## Ni13Cu3 (Amm2)
r2SCAN + spin-orbit coupling results
theoretical maximum energy product: 65 kJ/m³
μ₀M_spin: 0.57 T